formula, space group, method, result
hexagonal CeRh6Si4, "P-6m2, no. 187", r2SCAN, cell volume V (11 atoms) 159.7 Å³; volume per atom 14.52 Å³
tetragonal Ta3W2Sn2, "I4/mmm, no. 139", r2SCAN, unit cell volume (Z = 2) 263.3 Å³
La2C, R-3m, r2SCAN, "volume of the unit cell (hexagonal axes, 9 atoms) 254.1 Å³"
hexagonal TaVN2, "P-6, no. 174", SevenNet-0 (machine-learned potential), conventional cell volume (12 atoms) 127.6 Å³
rhombohedral Mg4TeSe3, "R3m, no. 160", HSE06, volume of the unit cell (hexagonal axes) 674.2 Å³; number of atoms in the cell 24
CsRb2Br3, P-3m1, HSE06, unit cell volume 267.9 Å³; number of atoms in the cell 6
rhombohedral MgIn2SiO6, "R-3, no. 148", r2SCAN, "unit cell volume (hexagonal axes, 30 atoms) 306.3 Å³"
monoclinic HoCuO2, "P21/c, no. 14", r2SCAN, volume of the unit cell (Z = 4) 216.6 Å³